Simulation summary

compound; symmetry; system; theory; remark; linear birefringence (e-ray index minus o-ray index)
CdHfN₂; R3̄m, #166; under biaxial strain of -0.8% in the (0001) plane; r2SCAN; doubtful: two programs disagree under PBEsol; -0.155